Simulation summary

r²SCAN+rVV10 shifted to the HSE06 gap predicts that monoclinic Bi$_{2}$AcNa$_{3}$Se$_{6}$ in C2/m has a refractive index in the long-wavelength limit of 2.83, an ion-clamped dielectric constant of 7.98, a refractive index at 589 nm of 3.19, a double refraction at long wavelengths of 0.159, a birefringence (λ = 589 nm) of 0.240 and a V-number of 5.8.
r²SCAN+rVV10 gives a substitutional Hg impurity at the Tl site (Hg$_{Tl}$) in rhombohedral TlRbI$_{2}$ in R3m (site fraction 1/7) a total spin magnetic moment of the cell of 1 Bohr magnetons and a maximum atom-resolved spin moment of 0.441 Bohr magnetons.
r²SCAN+rVV10 predicts that a Ta(110)/LiCl(001) (rock salt type) stack has an interfacial separation of 2.02 angstrom.
DFT-r2SCAN gives orthorhombic AlLaBaO$_{4}$ in P2$_{1}$2$_{1}$2$_{1}$ an average net Bader charge per Ba atom of 1.55 e, an average net Bader charge per La atom of 2.17 e, an average net Bader charge per Al atom of 2.53 e and an average net Bader charge per O atom of -1.56 e.
DFT-r2SCAN gives hexagonal PuSrN$_{2}$ in P6$_{3}$/mmc an in-plane electron effective mass m*$_{ab}$ of 2.4 mₑ and a c-axis electron effective mass of 1.1 mₑ.
DFT-r2SCAN predicts that orthorhombic SnCuY in Pnma has an average net Bader charge per Y atom of 1.63 e, an average net Bader charge per Cu atom of -0.54 e and an average net Bader charge per Sn atom of -1.09 e.
optB88-vdW gives Hf4Ru3Ir in I4/mmm an average DOS within approximately ±0.2 eV of the Fermi level of 0.570 states/eV per atom.
r²SCAN+rVV10 gives rhombohedral GeSb$_{2}$Te$_{4}$ in R3m (+0.75% shear deformation between [1$\bar{1}$00] and [0001]) a lowest zone-centre optic mode frequency (negative when imaginary) of 35.22 cm-1.
DFT-r2SCAN predicts that trigonal V$_{2}$PdAgS$_{4}$ in P$\bar{3}$m1 has a magnetic moment per atom of 0.0 Bohr magnetons per atom.
DFT-r2SCAN gives monoclinic Be$_{2}$AgKF$_{6}$ in C2/c a convex hull distance ΔE$_{hull}$ of 7 meV atom⁻¹, a cohesive energy per atom of 4.63 eV per atom and a ρ$_{calc}$ of 3.60 g/cc.
DFT-r2SCAN predicts that trigonal TiWC in P$\bar{3}$m1 has a ΔH$_{f}$ of -0.5 eV per atom.
DFT-r2SCAN predicts that tetragonal Zn$_{2}$Pt$_{4}$HfMg in P4/mmm has a 5d-projected local density of states at the Fermi level per eV per hafnium atom of 0.54, a 5d-projected local density of states at the Fermi level per eV per platinum atom of 0.16 and a 3d-projected local density of states at the Fermi level per eV per zinc atom of 0.005.
PBE0 gives the La–W complex (La$_{Hf}$–W$_{Hf}$) in monoclinic HfO$_{2}$ (remark: some electrons of La_Hf–W_Hf(-4) may be the host's own) a transition level ε(2-/4-) measured from the VBM of 5.94 eV.
r²SCAN+rVV10 predicts that Y6InAs2Se3 in C2/m has an elastic modulus c$_{11}$ of 164 GPa, an elastic modulus c$_{12}$ of 24.9 GPa, an elastic modulus c$_{13}$ of 28.5 GPa, an elastic modulus c$_{22}$ of 134 GPa, an elastic modulus c$_{23}$ of 70.3 GPa and an elastic modulus c$_{33}$ of 131 GPa.
r²SCAN+rVV10 gives monoclinic AuAgBa$_{4}$I$_{2}$ in P2/m an average net Bader charge per Ba atom of 1.23 e, an average net Bader charge per Ag atom of -1.47 e, an average net Bader charge per Au atom of -1.67 e and an average net Bader charge per I atom of -0.88 e.
DFT-r2SCAN predicts that Hf2ZrNi4Bi2Sb2 in I-42m (remark: without LO-TO splitting) has an ω$_{max}$(Γ) of 232 cm-1.